First-principles data

Compound, Space group, System, lab value, Theory, Remark, Result
Np2NaKBr8, "P-1, triclinic", -, -, r²SCAN+rVV10, -, formation energy per atom -1.86 eV/atom
(010) Ni6Pt5Mn surface, "Cmmm, orthorhombic", thickness t = 16.8 Å, -, DFT (r2SCAN), -, net magnetization 0.91 Bohr magnetons per atom
Ca6SiN2, "C2/m, monoclinic", -, -, r²SCAN+rVV10, -, number of electrons per f.u. not assigned to any atom 0.38
Ho2ReO5, I4/m, -, -, r²SCAN shifted to the HSE06 gap, -, refractive index n (λ → ∞) 2.35; ε_∞ 5.54; refractive index n (λ = 589 nm) 2.55; double refraction at long wavelengths 0.214; birefringence at 589 nm 0.223; direct absorption edge (α = 1 μm⁻¹) 2.04 eV
Pt5Ni4, "I4/mmm, tetragonal", -, -, DFT (r2SCAN), -, formation energy per atom -0.08 eV/atom
MoSc3C3, "Cmcm, orthorhombic", -, -, DFT (r2SCAN), -, bulk modulus B_0 134 GPa
Ba2Cu2ThS5, C2/m, "(100) surface, ending in Ba over S, from the bulk band edges", -, hybrid DFT (HSE06), -, surface ionization potential (IP) 4.46 eV
MgAg3Rb3Br8, "R-3m, rhombohedral", -, -, hybrid DFT (HSE06), -, calculated VBM–CBM gap 3.77 eV
C12H10Cl2HgN2O4, "P-1, triclinic", CB electrons, -, r²SCAN+SOC, "The electrons are so heavy that they may hop rather than move in bands, which the calculation assumes", Seebeck coefficient at 600 K and a carrier concentration of 1e+18 cm⁻³ -728 μV/K; Seebeck coefficient at 600 K and a carrier concentration of 1e+19 cm⁻³ -529 μV/K; Seebeck coefficient at 600 K and a carrier concentration of 1e+20 cm⁻³ -332 μV/K; Seebeck coefficient at 600 K and a carrier concentration of 1e+21 cm⁻³ -145 μV/K
Ga2SrBaSi2, "P4mm, tetragonal", -, -, DFT (r2SCAN), -, density 4.398 g/cc; mean distance to the closest neighbouring atom 2.858 Å; a 4.628 Å; lattice parameter c 7.415 Å; average distance from the Si site to its 4 nearest neighbors 2.669 Å
hexagonal CdS, -, -, band gap 2.4 eV (295 K), OFR2, -, calculated E_g (direct) 1.27 eV
orthorhombic VInO4, -, -, -, HSE06+BSE, -, binding energy of the lowest Q = 0 exciton 1.133 eV; lowest bright exciton energy 3.870 eV; n(589 nm) with excitonic effects 2.073
SnZrVWS8, "P-1, triclinic", -, -, hybrid DFT (HSE06), -, lowest optical phonon frequency at Γ (imaginary shown as negative) -50.82 cm-1
Fe3CuSr4O12, "Im-3m, cubic", -, -, r²SCAN+U, -, spectral position of the reflectivity minimum 610 nm; minimum reflectance of the dip 17 %
amorphous (Zr0.95Ti0.05)O2, -, -, -, r²SCAN+rVV10, a learned potential made the glass; this method failed its lab check; its conductivities tend to be low, κ_AF(300 K) 1.10 W/m·K; α(300 K) 0.421 mm²/s
Y2Au2In, P4/mbm, -, -, DFT (r2SCAN), -, SC gap 0.19 meV; superconducting gap spread 73 %; λ_L 62 nm; coherence length ξ 320 nm; electronic heat capacity coefficient renormalised by electron-phonon coupling 13 mJ/(K² mol of formula units); total density of states at E_F (spin up + spin down) 0.70 per eV per atom
La2Pt3Ga4Sn, P-4m2, -, -, DFT (r2SCAN), -, "abs. cross section per particle volume (small sphere in water, 400–700 nm) 18 μm²/μm³; abs. cross section per particle volume (small sphere in water, 700–1350 nm) 6.1 μm²/μm³"
TlPr, "Pm-3m, cubic", -, -, DFT (r2SCAN), -, Fermi-level DOS including spin-orbit effects 0.62 per eV per atom
vertical GeSe/SnSb2Te4 heterostructure of monolayers, -, -, -, r²SCAN+rVV10 with HSE06 band edges, -, conduction band offset (GeSe relative to SnSb2Te4) 1.225 eV
ScSbO4, Cmmm, temperature: 300, -, "Boltzmann equation in PET-MAD, on a structure that the potential relaxed and DFT didn't", -, "mean LTC at 300 K (phonon Boltzmann equation, machine-learned force field) 33.45 W/m·K; maximum directional lattice thermal conductivity κ_lat at T = 300 K (BTE with MLIP force constants) 50.54 W/m·K; lowest directional lattice thermal conductivity at 300 K from the Boltzmann transport equation with a machine-learning interatomic potential 19.50 W/m·K; κ_L,max/κ_L,min at 300 K (MLIP, BTE) 2.59; κ_L,avg (300 K, isotopically pure, BTE, MLIP) 33.64 W/m·K; MLIP-BTE average phonon linewidth normalized by frequency at 300 K 0.96 %"
Ca2GaSbO6, P21/c, at 600 K, -, DFT (r2SCAN), -, wavenumber below which modes carry 50% of the heat in a polycrystal with 100 nm grains 93 cm-1; wavenumber below which modes carry 90% of the heat in a polycrystal with 100 nm grains 384 cm-1
Ga2Sr3Ge4, "P31m, trigonal", -, -, isotropic Eliashberg theory in r²SCAN, -, T_c (isotropic Migdal–Eliashberg) 3.5 K
(11-22) UCdPbO6 surface, "P312, trigonal", -, -, DFT (r2SCAN), -, surface ionization potential (IP) 7.31 eV
Au5AgMg6, "Cmmm, orthorhombic", -, -, DFT (r2SCAN), -, silver 4d occupation number per atom 9.9; barycentre of the filled part of the Ag 4d band referenced to the Fermi energy -5.41 eV; gold 5d occupation number per atom 9.8; barycentre of the filled part of the Au 5d band referenced to the Fermi energy -5.08 eV